* Ca₂Pt₅Au₅ [#47]: DFT-r2SCAN calculated band gap 0.0 eV
* Ba₂Pd₃In₆ [#189]: DFT-r2SCAN color coordinate L* 85, CIELAB a* (+ red, − green) -9, CIELAB b* (+ yellow, − blue) 15, CIELAB chroma 18
* BaMgCoF₆ [#15]: r2SCAN+U bulk modulus 66 GPa
* In2SnSe [I-42d]: PET-OMAD-S (machine-learned potential) lowest q = 0 optical phonon frequency ν_opt (minus sign if imaginary) 31.53 cm-1, mean κ_lat (T = 300 K) 2.608 W m-1 K-1, lattice thermal conductivity perpendicular to the c axis at room temperature 2.702 W m-1 K-1, lattice thermal conductivity in the c direction at room temperature 2.421 W m-1 K-1, direction-averaged lattice contribution to the thermal conductivity at room temperature with every element isotopically pure 2.624 W m-1 K-1
* TaCoNi₄ [#191]: DFT-r2SCAN Ta spin moment magnitude (with SOC) 0.16 Bohr magnetons, Co spin moment magnitude (with SOC) 1.22 Bohr magnetons, total spin moment (SOC included) 1.27 μB per formula unit
* TiHfC₂ [#166], on the lattice of TiVC2: DFT-HSE06 average DOS within approximately ±0.2 eV of the Fermi level 0.099 states/eV per atom
* Sr₂ZnO₂(SeO₄) [#14]: DFT-r2SCAN density 4.48 g/cm3, formation energy ΔEcp relative to the most competing phases 35 meV per atom, crystal binding energy relative to isolated atoms 4.47 eV per atom
* NbFeGa [P-62m]: DFT-r2SCAN bulk modulus 147 GPa
* MgV₂F₆ [#12]: r2SCAN+D3(BJ) (remark: not the ground state) formation energy per atom -3.2 eV per atom
* MoCoGe [Pnma], on the lattice of NbCoGe: DFT-PBEsol average DOS within approximately ±0.4 eV of the Fermi level 0.946 states/eV per atom
* Mg2PtSn2 [C2/m]: DFT-r2SCAN Pt 5d electron count per atom (filled states) 9.2, centre of gravity of the occupied Pt 5d states with respect to the Fermi energy -3.75 eV, Sn 5s electron count per atom (filled states) 1.6, centre of gravity of the occupied Sn 5s states with respect to the Fermi energy -7.58 eV, Sn 5p electron count per atom (filled states) 3.3, centre of gravity of the occupied Sn 5p states with respect to the Fermi energy -3.08 eV
* Y₂VO₅ [#15]: r2SCAN+U magnetization 0.10 T
* MgTiNiPt [F-43m]: DFT-r2SCAN PDOS(EF) of titanium 3d orbitals per eV per atom of Ti 0.50, PDOS(EF) of nickel 3d orbitals per eV per atom of Ni 0.26, PDOS(EF) of platinum 5d orbitals per eV per atom of Pt 0.16
* Sc₂Ni₂Sn [#127]: DFT-r2SCAN total e–ph coupling constant 0.44, relative contribution of the three lowest phonon branches to λ 20 %, superconducting transition temperature 0.61 K, Tc (anisotropic) 0.90 K, superconducting transition temperature from the McMillan formula 0.71 K, Allen-Dynes superconducting critical temperature 0.72 K
* YAG (Y₃Al₅O₁₂), Ta_Y: DFT-HSE06 trap level Et − Ev (+/2+) 3.47 eV, trap depth Ec − Et (+/2+) 2.83 eV, trap level Et − Ev (0/+) 4.96 eV, trap depth Ec − Et (0/+) 1.34 eV, trap level Et − Ev (−/0) 6.13 eV, trap depth Ec − Et (−/0) 0.18 eV
* B11 TiAg(001) surface, Ag termination above Ti: DFT-r2SCAN work function Φ 3.6 eV
* Ba₃Au₂Zn₂ [#71]: DFT-r2SCAN ⟨V_Bader⟩(Ba) 31.3 Å^3, ⟨V_Bader⟩(Au) 39.2 Å^3, ⟨V_Bader⟩(Zn) 24.3 Å^3
* CsCuRuF₆ [#15]: DFT-r2SCAN unsigned quadrupole coupling constant (QCC) of Cu 104 MHz, highest NQR transition frequency for Cu 58.3 MHz, main component Vzz of the EFG tensor at Ru -16.8 ×10²¹ V/m², η of the EFG at Ru 0.39, unsigned quadrupole coupling constant (QCC) of Ru 187 MHz, highest NQR transition frequency for Ru 54.6 MHz
* MgZnTe₂ [#160]: r2SCAN + SOC thermopower S (undoped, a direction, 900 K) -627 uV/K, undoped c-axis Seebeck coefficient at 900 K -521 uV/K
* CaAg₂Zn₂ [#139]: DFT-r2SCAN Ag 4d electron count per atom (filled states) 9.9, centre of gravity of the occupied Ag 4d states with respect to the Fermi energy -5.08 eV, Zn 3d electron count per atom (filled states) 10, centre of gravity of the occupied Zn 3d states with respect to the Fermi energy -7.57 eV
* CrB-type ScSi [Cmcm]: DFT-r2SCAN NN Si–Si separation 2.43 Å, minimum Sc–Si interatomic distance 2.77 Å
* BaSrCaWO₆ [#8]: CHGNet 0.3.0 (machine-learned potential) cell volume per atom 15 Å³ per atom
* FeRh₃Al₂ [#123], -3% uniaxial strain along [100]: DFT-PBEsol lowest q = 0 optical phonon frequency ν_opt (minus sign if imaginary) 121.1 cm-1
* amorphous (HfO₂)₀.₆₉₇(Al₂O₃)₀.₁₂₄(SiO₂)₀.₀₉(ZrO₂)₀.₀₉: r2SCAN+rVV10 (remark: a learned potential made the glass) Cahill-Watson-Pohl minimum thermal conductivity at room temperature 0.97 W m-1 K-1, high-temperature minimum thermal conductivity (Cahill model) 1.1 W m-1 K-1, longitudinal sound velocity vl 5.10 km s⁻¹, transverse speed of sound 2.64 km s⁻¹
* Chevrel phase InMo₆Se₈(011̄2) surface [#148]: DFT-r2SCAN work function Φ 5.3 eV
* NH₄CuPO₄·H₂O [#14]: r2SCAN+rVV10 shifted to the HSE06 gap direct absorption edge (α = 1 μm⁻¹) 4.34 eV, calculated blueshift of the absorption onset from the bandgap 0.09 eV, direct absorption edge (α = 10 μm⁻¹) 5.20 eV, direct absorption coefficient at 589 nm 0.00 per μm, ideal solar cell efficiency for a 0.5 μm thick absorber with direct absorption only 0.0 %
* Nb₂Rh₃In₂ [#166]: DFT-r2SCAN Nb 4d electron count per atom (filled states) 4.0, centre of gravity of the occupied Nb 4d states with respect to the Fermi energy -3.27 eV, Rh 4d electron count per atom (filled states) 8.2, centre of gravity of the occupied Rh 4d states with respect to the Fermi energy -3.50 eV, In 5s electron count per atom (filled states) 1.1, centre of gravity of the occupied In 5s states with respect to the Fermi energy -6.49 eV
* aragonite-type PbCO₃: DFT-r2SCAN wavenumber of the highest-lying longitudinal polar phonon 1508 cm-1
* Mg₃ZnO₄(010) surface [#47], MgZnO₂ termination above Mg₂O₂, from the bulk band edges: DFT-HSE06 E_vac − E_CBM 1.0 eV
* YbNiGe2 [Immm]: DFT-r2SCAN PDOS(EF) of ytterbium 5d orbitals per eV per atom of Yb 0.29, PDOS(EF) of ytterbium 4f orbitals per eV per atom of Yb 1.32, PDOS(EF) of nickel 3d orbitals per eV per atom of Ni 0.31, PDOS(EF) of germanium 4s orbitals per eV per atom of Ge 0.026, PDOS(EF) of germanium 4p orbitals per eV per atom of Ge 0.22
* KNaSmTaO₅ [#129], Ni_Ta: r2SCAN with HSE06 band edges (remark: further charges may be stable) unpaired-electron count n_unp at a net charge of 0 3, unpaired-electron count n_unp at a net charge of -2 1, unpaired-electron count n_unp at a net charge of -3 2
* NaAgHfTe₃ [#11]: r2SCAN+rVV10 cell volume per atom 28 Å³ per atom